## La3Ag2 (space group I4/mmm)
r²SCAN results
electrons per atom (filled shells, La 5d): 2.3
band centre from the Fermi level (filled shells, La 5d): -1.34 eV
electrons per atom (filled shells, La 4f): 0.1
band centre from the Fermi level (filled shells, La 4f): -1.16 eV
electrons per atom (filled shells, Ag 4d): 9.7
band centre from the Fermi level (filled shells, Ag 4d): -5.05 eV

## Ga9 Rh4 Y11 (space group #65)
r²SCAN results
electrons per atom (filled shells, Y 4d): 2.0
band centre from the Fermi level (filled shells, Y 4d): -2.19 eV
electrons per atom (filled shells, Rh 4d): 8.4
band centre from the Fermi level (filled shells, Rh 4d): -2.57 eV
electrons per atom (filled shells, Ga 4s): 1.2
band centre from the Fermi level (filled shells, Ga 4s): -6.36 eV

## Cu1 Mg1 Sc1 Se3 (space group #63)
r²SCAN results
electrons per atom (filled shells, Cu 3d): 9.7
band centre from the valence band top (filled shells, Cu 3d): -2.50 eV
electrons per atom (filled shells, Sc 3d): 1.7
electrons per atom (filled shells, Se 4p): 5.0
band centre from the valence band top (filled shells, Se 4p): -3.40 eV

## NbWS4 (space group Pm)
r2SCAN+rVV10 results
electrons per atom (filled shells, Nb 4d): 4.1
electrons per atom (filled shells, W 5d): 4.8
electrons per atom (filled shells, S 3p): 4.3
band centre from the Fermi level (filled shells, S 3p): -3.25 eV